Simulation summary

r²SCAN+rVV10 with HSE06 band edges gives a Te vacancy defect (VTe) in SrTeSe2 (Pm, monoclinic) (1b lattice site, (x, y, z) = (0.33, 0.5, 0.87), growth limit where this defect forms most easily) (remark: further charges may be stable) a formation energy at the VBM for charge state -2 of 1.84 eV.
r²SCAN+rVV10 with HSE06 band edges predicts that R-3m Ba3V2O8(0001) grown on P-3m1 La2O3(0001) has a VBO (Ba3V2O8 − La2O3) of -0.931 eV and a CBO (Ba3V2O8 − La2O3) of -0.863 eV.